Computed values

PET-MAD corrected by r²SCAN, by thermodynamic integration gives Pd5In3 (Pbam) a heat of fusion by a potential corrected by DFT of 118.4 kJ/mol, a volume change on melting (DFT-corrected potential) of 6.1 % and a melting point of 1245 K.
PET-MAD corrected by r²SCAN, by thermodynamic integration gives LaTaO4 (Cmc21) a heat of fusion by a potential corrected by DFT of 78.0 kJ/mol, a volume change on melting (DFT-corrected potential) of 9.5 % and a melting point of 1859 K.
PET-OMat corrected by r²SCAN, by thermodynamic integration predicts that Ho3Al2 (P42/mnm) has a heat of fusion by a potential corrected by DFT of 74.0 kJ/mol, a volume change on melting (DFT-corrected potential) of 2.0 % and a melting point of 1328 K.
PET-MAD corrected by r²SCAN, by thermodynamic integration predicts that Zr5Al4 (P63/mcm) has a heat of fusion by a potential corrected by DFT of 189.0 kJ/mol, a volume change on melting (DFT-corrected potential) of 2.9 % and a melting point of 1770 K.
PET-MAD corrected by r²SCAN, by thermodynamic integration predicts that Mg2Cu2ZnSi (Cmcm) has a heat of fusion by a potential corrected by DFT of 101.4 kJ/mol and a volume change on melting (DFT-corrected potential) of 9.5 %.
PET-MAD corrected by r²SCAN, by thermodynamic integration gives Mg2Ga (P-62c) a heat of fusion by a potential corrected by DFT of 29.4 kJ/mol, a volume change on melting (DFT-corrected potential) of 5.7 % and a melting point of 786 K. Measurements on it find a melting point of 441 °C, or 714 K (incongruent).